| Crystal | Symmetry | Functional | Volume-normalized absorption cross section of a small nanosphere in water (400–700 nm) [μm²/μm³] | Volume-normalized absorption cross section of a small nanosphere in water (700–1350 nm) [μm²/μm³] |
|---|---|---|---|---|
| Ti2TaAlC2 | P63/mmc | DFT (r2SCAN) | 13 | 4.8 |
| TaMnRuGa | F4̄3m | DFT (r2SCAN) | 9.9 | 4.9 |
| Ca2Au12Zn5 | R-3m | DFT (r2SCAN) | 29 | 2.3 |
| PdPt₃Al₄ | R3 | DFT (r2SCAN) | 14 | 3.3 |